DFT results

AlAgIrNb (F-43m) was studied in GGA-PBEsol, where its formation energy equals -0.30 eV/atom.
Within r²SCAN, Nb3N4 (Pm-3m) is found to have a formation energy of -1.08 eV/atom.
Within r²SCAN, Cr2La2C3 (C2/m) is found to have a formation energy of -0.21 eV/atom.
SnTe (stannous telluride) (Pnma) was studied in r²SCAN+rVV10, where its formation energy equals -0.28 eV/atom. Measurements on SnTe (Fm-3m) find a formation enthalpy of -60.7 kJ/mol (298 K).
Within r²SCAN+rVV10, Al2YN3 (Imm2) is found to have a formation energy of -1.56 eV/atom.
Within r²SCAN, BiO2 (dibismuth tetroxide) (C2/c) is found to have a formation energy of -1.10 eV/atom.
type-d potassium trifluorocuprate(II) was studied in r²SCAN+U, where its formation energy equals -2.42 eV/atom.
Within PET-OMat-S (machine-learned potential), LaPd2Cd (R-3m) is found to have a formation energy of -0.69 eV/atom.